We ran r2SCAN+rVV10 on PrOI (P4/nmm) and found that its 5d orbital population per Pr atom (occupied states) is 1.4, its occupied Pr 5d band center relative to the valence band maximum is -2.55 eV, its 2p orbital population per O atom (occupied states) is 4.8, its occupied O 2p band center relative to the valence band maximum is -2.21 eV, its 5p orbital population per I atom (occupied states) is 5.4 and its occupied I 5p band center relative to the valence band maximum is -1.23 eV.